At the r²SCAN level, cubic Ni12In4N3 (Im-3m, No. 229) shows a modulus of rigidity of 66 GPa and a modulus of elasticity of 178 GPa. At the MACE-MPA-0+D3(BJ) (machine-learned potential) level, MgSO4 (I41/amd) shows an E_f of -2.15 eV/atom. As measured, MgSO4 (Cmcm) has a formation enthalpy of -2.2195 eV/atom (298 K). At the LAK level, cubic Tl2Cd2(SO4)3 shows an E_f of -1.58 eV/atom. According to r2SCAN+rVV10, rhombohedral Mg8InBi6 (R-3, No. 148) has an In 5s electron count per atom (filled states) of 1.5, an indium 5s band centre (filled states only, Fermi level at zero) of -4.29 eV, an In 5p electron count per atom (filled states) of 1.6, a Bi 6s electron count per atom (filled states) of 1.8, a bismuth 6s band centre (filled states only, Fermi level at zero) of -10.75 eV and a Bi 6p electron count per atom (filled states) of 4.6. According to r2SCAN+rVV10, K3Ac3PuSe8 (R-3m) has an energy above the hull (EAH) of 61 meV atom⁻¹, a cohesion energy of 4.60 eV/atom, a mass density of 5.27 g cm⁻³ and a spin-orbit-corrected formation energy per atom of -1.964 eV/atom. At the r2SCAN+U, quasi-harmonic to first order level, hexagonal LaTiRuO6 (P6322, No. 182) shows an α_V/3 (300 K, r2SCAN+U) of 4.5 ppm/°C, a mean linear thermal expansion coefficient from 300 to 1000 K calculated with r2SCAN+U of 5.7 ppm/°C, a thermodynamic Grüneisen parameter at 300 K from r2SCAN with a Hubbard U correction of 0.83 and a r2SCAN+U thermal pressure coefficient at 300 K of 1.98 MPa/K. At the r2SCAN+DMFT at 600 K with a fixed double counting, paramagnetic, with an assumed rate for phonons level, Y2Co17 (R-3m) shows a dc resistivity ρ at T = 600 K (DMFT) of 64.4 μΩ cm. At the r²SCAN level, trigonal CdPtUO6 (P-31c, No. 163) shows an energy above the hull (EAH) of 52 meV atom⁻¹, a cohesion energy of 5.18 eV/atom, a mass density of 8.83 g cm⁻³ and a spin-orbit-corrected formation energy per atom of -1.965 eV/atom. At the HSE06 level, Sn on Zn's site in ZnSnAsP (I212121) shows a (+2/+1) thermodynamic transition level above the valence band edge of 1.11 eV, a (+2/+1) thermodynamic transition level below the conduction band edge of 0.02 eV, a (+1/0) thermodynamic transition level above the valence band edge of 1.14 eV and a (+1/0) thermodynamic transition level below the conduction band edge of 0.00 eV. At the r²SCAN level, monoclinic NbVB6 (Cm, No. 8) (on the lattice of MnVB6) shows a calculated energy band gap of 0.00 eV. At the r2SCAN+U+rVV10 level, monoclinic NH4WCl6 (C2/c, No. 15) shows a dE_g/dP of -49.0 meV/GPa, a calculated volumetric deformation potential of the energy gap of 0.79 eV, a calculated slope of the minimum direct gap vs. ln(V/V_0) of 0.75 eV, a slope of ln(magnetic moment) vs. ln(volume) of 0.03 and a bulk modulus −V(∂P/∂V) of 16.0 GPa. According to r²SCAN, orthorhombic SrNi2Sn (Pmma, No. 51) has a cell volume per atom of 20.3 Å3/atom. At the r²SCAN level, cubic ordered RbMg0.5Zn0.5F3 (Fm-3m, No. 225) shows a valence-band separation E_v1 − E_v2 of 0.00 eV. At the r²SCAN level, oldhamite (CaS) shows a compression modulus of 61 GPa. In experiments on it, the bulk modulus is 64 GPa. At the r2SCAN+rVV10 level, an orthorhombic NaErTi2O6(010) slab (Pmn21, No. 31) (remark: 4f levels left out) shows a surface ionization potential of 6.97 eV. At the r2SCAN shifted to the HSE06 gap level, orthorhombic AgBi2ScS5 (Cmc21, No. 36) shows a calculated onset–gap separation (E_onset − E_gap) of 0.48 eV, a direct absorption onset at α = 10 μm⁻¹ of 2.51 eV, an optical absorption coefficient for vertical transitions at a wavelength of 589 nm of 0.94 per μm and a η_max of an ideal 0.5 μm thick solar cell (direct transitions only) of 16.0 %. At the r²SCAN level, monoclinic V3Cr2Ga2 (C2/m, No. 12) shows an E_f of -0.13 eV/atom. According to r2SCAN with HSE06 band edges, substitutional Mg on the Cu site in orthorhombic AgCu2PS4 (Pmn21, No. 31) (remark: further charges may be stable) has a free-to-bound emission linewidth at 300 K (hole capture in charge state -1) of 0.41 eV. At the r²SCAN level, ScPd6Ga2 (C2/m) shows a D(E_F) of 0.39 per eV per atom. At the r2SCAN+rVV10 level, CuScTe2 (P2/m) shows a B/G ratio of 1.94, a longitudinal sound velocity of 3.86 km/s, a transverse speed of sound of 2.13 km/s, an average sound velocity of 2.37 km/s, a Debye temperature T_D of 241 K and a minimum lattice thermal conductivity κ_min of 0.52 W m-1 K-1. According to r2SCAN+rVV10, monoclinic C4H14O6P2Sn (P21/c, No. 14) has a Bader partial charge averaged over Sn sites of 2.17 e, a Bader partial charge averaged over H sites of -0.04 e, a Bader partial charge averaged over C sites of -0.01 e, a Bader partial charge averaged over P sites of 3.65 e and a Bader partial charge averaged over O sites of -1.48 e. At the HSE06 level, tetragonal ZnBeSe2 (I-42d, No. 122) shows a calculated energy band gap of 3.58 eV. At the r²SCAN level, Mg2Zn15Al2 (R-3m) shows a closest Zn–Zn contact distance of 2.52 Å, a closest Al–Al contact distance of 2.60 Å and a shortest Mg–Zn distance of 3.00 Å. At the r²SCAN level, tetragonal CrNi6Au (P4/mmm, No. 123) shows a slope of ln(magnetic moment) vs. ln(volume) of 2.14 and a bulk modulus −V(∂P/∂V) of 189 GPa.